{"formula": "Na4Mn2O5", "sg": "#70", "xc": "r2SCAN+U", "average Bader volume per Na atom [Å³]": 8.3, "average Bader volume per Mn atom [Å³]": 10.6, "average Bader volume per O atom [Å³]": 15.4}
{"formula": "ZnHfN2", "sg": "#122", "xc": "r2SCAN", "average Bader volume per Zn atom [Å³]": 11.3, "average Bader volume per Hf atom [Å³]": 12.4, "average Bader volume per N atom [Å³]": 15.0}